monoclinic PbSi2Ge3 [Cm] by PBEsol => volume of the conventional unit cell (12 atoms) 289.3 Å³
Sr7EuMg8O16 [Pm] by r2SCAN => unit cell volume 422.4 Å³, number of formula units Z 1